Calculated properties

- YRuO3 [Pnma]: r2SCAN, by a search for non-collinear orders net magnetic moment (non-collinear calculation) 0.00 μB per formula unit
- Cs3Fe3Ru4O16 [P-43m]: r2SCAN+U, by a search for non-collinear orders net magnetic moment (non-collinear calculation) 3.00 μB per formula unit
- SrCa3Mg2Ir2O12 [Pn-3]: r2SCAN, by a search for non-collinear orders net magnetic moment (non-collinear calculation) 0.00 μB per formula unit
- NaCuMnSe2 [P3m1]: r2SCAN, by a search for non-collinear orders net magnetic moment (non-collinear calculation) 0.00 μB per formula unit